First-principles data

crystal	space group	system	method	remark	result
HfGeS	P4/nmm	-	DFT-r2SCAN	-	plasma energy in r2SCAN 3.10 eV; resistivity at 300 K of a square wire 8 nm wide in r2SCAN 54.6 μΩ cm; phonon-limited resistivity at 77 K by Ziman's formula in r2SCAN 2.83 μΩ cm; rise of the phonon-limited resistivity with temperature at 300 K 0.37 % per K; Drude lifetime of the electrons at 300 K in r2SCAN 24.0 fs; ratio of the highest to the lowest resistivity by direction in r2SCAN 10.77
AlTl3HgMg5	#99	-	DFT-PBE	-	energy of formation -0.05 eV per atom
Na2TiMoO6	R3	+3% biaxial strain in the (0001) plane, other dimensions held	rev-vdW-DF2	doubtful	hole mass (harmonic mean over directions) 5.091 m_e
stannite-type copper cobalt germanium sulfide	-	-	PBEsol+DMFT at 600 K	-	magnetic ions' share of the states at the poorer edge of that gap 31 %